First-principles data

* KNaBa2S3 [R3m]: r²SCAN+rVV10 magnetic moment 0.00 μB per formula unit